At the DFT-r2SCAN level, CeNiAs₂ (cerium nickel arsenide) [I4/mmm, #139] shows a cell volume (Z = 4) of 309.1 Å³ and a volume per atom of 19.32 Å³.
According to DFT (LDA), In₂Ga₂AlAs₅ (indium gallium aluminum arsenide) [R3m, #160] has a cell volume (hexagonal axes) of 731.0 Å³, a number of atoms in the cell of 30 and a volume per atom of 24.37 Å³.
According to DFT-r2SCAN, Ge1 K4 O4 [P1̄, #2] has a cell volume (Z = 2) of 329.6 Å³.
At the DFT-r2SCAN level, AgNbO₃ (silver niobium oxide) [Im3̄, #204] shows a cell volume of 484.8 Å³ and a number of formula units Z of 8.
At the r2SCAN+D3(BJ) level, S1 Se5 Sn5 Te4 [P3m1, #156] shows a cell volume of 425.7 Å³, a number of formula units Z of 1 and a volume per atom of 28.38 Å³.
According to Stillinger-Weber (force field), S3 Se1 Zn4 [Pmm2, #25] has a cell volume of 165.6 Å³ and a number of atoms in the cell of 8.
According to PET-OMAD-S (machine-learned potential), C2 N2 Ta3 W1 [Pmm2, #25] has a cell volume (Z = 1) of 85.80 Å³.
According to PET-OMat-S (machine-learned potential), B2 IrAl [Pm3̄m, #221] has a cell volume (2 atoms) of 27.39 Å³.
According to DFT-PBEsol, CrB-type LaGa [Cmcm] has a cell volume of 212.0 Å³, a number of formula units Z of 4 and a volume per atom of 26.50 Å³.
According to r2SCAN+rVV10+SOC, PtVMoSe6 [Cm] has a cell volume (Z = 2) of 367.3 Å³ and a volume per atom of 20.41 Å³.
At the DFT-r2SCAN level, RbTiNbO₅ (rubidium titanium niobium oxide) [Pnma, #62] shows a cell volume (Z = 4) of 468.2 Å³ and a volume per atom of 14.63 Å³.
According to r2SCAN+rVV10, C8H9NOS [P-1] has a cell volume (Z = 2) of 384.0 Å³.
According to PET-OMat-S (machine-learned potential), Ruddlesden–Popper Li₂SrNb₂O₇ [I4/mmm, #139] has a cell volume (Z = 2) of 296.0 Å³ and a volume per atom of 12.33 Å³.
At the PET-OMAD-S (machine-learned potential) level, CaSnS₃ (calcium tin sulfide) [Pnma, #62] shows a cell volume of 437.7 Å³ and a number of formula units Z of 4.
At the DFT (LDA) level, B2 In1 N3 [Fmm2, #42] shows a cell volume of 252.8 Å³ and a number of atoms in the cell of 24.
At the DFT-PBE level, Pr3Co7B2 [P63/mmc] shows a cell volume of 332.9 Å³ and a number of formula units Z of 2.
According to r2SCAN+rVV10, PbSnS3 [Pnma] has a cell volume of 474.8 Å³ and a number of atoms in the cell of 20.
At the r2SCAN+rVV10 level, KBa₂BiI₂ (potassium barium bismuth iodide) [R3̄m, #166] shows a cell volume (hexagonal axes, 18 atoms) of 823.7 Å³.
According to DFT-PBEsol, BaSnTe₂ (barium tin telluride) [P4/mmm, #123] has a cell volume of 148.4 Å³ and a number of atoms in the cell of 4.
At the EAM (force field) level, the Au-Ag compound Au₃Ag [Pmm2, #25] shows a cell volume (4 atoms) of 67.56 Å³.
At the DFT-r2SCAN level, the Y-Ru compound Y₅Ru [C2/m, #12] shows a cell volume of 348.0 Å³ and a number of formula units Z of 2.
According to SevenNet-0 (machine-learned potential), Ca3 In2 O5 Se1 [P4/mmm, #123] has a cell volume of 182.6 Å³ and a number of formula units Z of 1.
According to DFT-PBEsol, Y5FeAg4 [P4/mmm] has a cell volume (10 atoms) of 220.5 Å³.
At the DFT-PBEsol level, ScCoRhSi₂ (scandium cobalt rhodium silicide) [I4̄m2, #119] shows a cell volume of 142.7 Å³ and a number of formula units Z of 2.